DFT results

Crystal  Space group  Case  Theory  Volume at 300 K by SCPH in a learned potential [Å³ per atom]
Y4O4TeSe  P4/mmm  temperature: 300  PET-OMat, anharmonic (SCPH), at 300 K, on a structure that the potential relaxed and DFT didn't  19.00
Na2NiF6  #148  temperature: 300  PET-OMat, anharmonic (SCPH), at 300 K (on a structure that the potential relaxed and DFT didn't)  13.68